Within r²SCAN, ordered In0.125Al0.875N in Cm is found to have a mean LO phonon frequency ωLO of 105 meV. the 2D heterostructure BiOBr/Sb2Te2Se was studied in r²SCAN+rVV10, where its binding energy Eb equals 12.34 meV/Å², its van der Waals gap equals 3.592 angstrom and its interface dipole potential step equals -0.025 eV.